Computed values

Task: estimate the r²SCAN+rVV10 result for Mn2RuTe6 in #162.
Answer: total spin moment 0.00 μB per formula unit

Q: What does r²SCAN give for AuGaTe2 in I-42d?
A: The total spin moment is 0.00 μB/formula unit.

Task: estimate the SCAN result for Li3Ru3PdO8 in #166 (remark: doubtful: the run may have ended in a false, metastable or unconverged electronic or spin state).
Answer: net moment per formula unit 0.00 μB

Q: What does PBE+U give for Ca2MnGeO5 in #8 (remark: another spin order may be lower)?
A: The net magnetic moment is 1.67 μB/formula unit.

Task: estimate the LAK result for Sr2MnO4 in #139.
Answer: total spin moment 0.00 μB/formula unit

Task: estimate the r²SCAN result for Nb2RuCo in #123.
Answer: magnetic moment 0.00 μB per formula unit

Task: estimate the r²SCAN+rVV10 result for Ba3Mn9Sb2As6 in #44.
Answer: magnetic moment per formula unit 5.0 μB

Task: estimate the r²SCAN result for Th2Au3 in #127.
Answer: magnetic moment per formula unit 0.00 μB

Task: estimate the r²SCAN result for GeRuO4 in #11.
Answer: magnetic moment 0.00 μB per formula unit

Task: estimate the HSEsol result for Ca2Ti2As2OCl2 in I4/mmm (remark: another spin order may be lower).
Answer: magnetic moment 1.85 μB/formula unit

Task: estimate the GGA-PBE result for LiMnS2 in R-3m (remark: not the ground state).
Answer: total magnetic moment per formula unit 3.99 Bohr magnetons

Task: estimate the GGA-PBEsol result for VRu2NbO8 in #6 (remark: another spin order may be lower).
Answer: net magnetic moment 1.16 μB/formula unit

Q: What does r²SCAN give for Mg16MnAl12 in Cm?
A: The net magnetisation is 0.00 μB per formula unit.

Q: What does rMS-RPBEl give for ZrFe2In5 in #139 (remark: another spin order may be lower)?
A: The total magnetic moment is 4.74 μB per formula unit.

Q: What does GGA-PBE give for MgAgAs-type ErNiSb (remark: other calculations of this phase find no net moment)?
A: The net magnetisation is 2.78 μB per formula unit.

Q: What does r²SCAN+rVV10 give for GdB12 in Fm-3m (remark: other calculations of this phase find no net moment)?
A: The total magnetic moment is 6.88 μB/formula unit.